At the r²SCAN level, Sr2Pt4Ge3Bi (P-4m2) shows an atomic volume of 21.1 Å³ per atom.
According to r²SCAN+D3(BJ), beta-InSe (P63/mmc) has an atomic volume of 29.7 Å³ per atom.
At the r²SCAN+rVV10 level, Rb3H2I (P-3m1, #164) shows an atomic volume of 33.5 Å³ per atom.
At the r²SCAN level, In4Ga3P3As4 (R3m, #160) (pressure: 4.5 GPa) shows an atomic volume of 23.4 Å³ per atom.
At the SOGGA level, SrCaGe2 (Amm2, #38) shows an atomic volume of 25.9 Å³ per atom.
According to r²SCAN, TaVRh (P4mm) has an atomic volume of 14.9 Å³ per atom.
At the r²SCAN level, CuAu4 (I4/mmm, #139) shows an atomic volume of 16.3 Å³ per atom.
At the r²SCAN+rVV10 level, InTe3 (Cmcm, #63) shows an atomic volume of 30.7 Å³ per atom.
According to rVV10, HfTaW6S12Se4 (Imm2, #44) has an atomic volume of 19.8 Å³ per atom.
At the PET-OMAD-S (machine-learned potential) level, TaAu5 (C2/m, #12) (pressure: 3 GPa) shows an atomic volume of 16.8 Å³ per atom.
At the r²SCAN+U level, BiCo3O8 (P21, #4) shows an atomic volume of 11.7 Å³ per atom.
At the r²SCAN+D3(BJ)-ATM level, Ti3PtZn2 (P-3m1) shows an atomic volume of 15.2 Å³ per atom.